We ran r2SCAN meta-GGA on Ca3MnCo2Ru3P6 (F222) and found that its calculated band-gap energy is 0.0 eV.
When Sr4Pd2Ga3 (C2/m) is calculated with r2SCAN meta-GGA, the DOS(E_F) is 0.47 per eV per atom.